First-principles data

Within r2SCAN+U, Co5AlO8 in R-3m (at 300 K) is found to have an upper cut-off frequency enclosing 50% of the integrated spectral thermal conductivity κ(ω) for 100 nm grains of 138 cm⁻¹ and an upper cut-off frequency enclosing 90% of the integrated spectral thermal conductivity κ(ω) for 100 nm grains of 319 cm⁻¹.

LiH₃O₂ in C2/m ((001)-plane biaxial strain: +1.5%) was studied in r2SCAN-L (remark: doubtful), where its hole effective mass (harmonic mean over directions) equals 3.626 m0.

FeNiPd in I4mm was studied in r²SCAN, where its iron 3d density of states at the Fermi energy per eV per iron atom equals 0.76, its nickel 3d density of states at the Fermi energy per eV per nickel atom equals 0.56 and its palladium 4d density of states at the Fermi energy per eV per palladium atom equals 0.27.

the Ga(NO₂)(NO₃)₄ (121) surface in I4̄ was studied in r2SCAN+rVV10 (remark: perhaps lowered by a distortion), where its surface energy γ equals 0.25 J/m^2.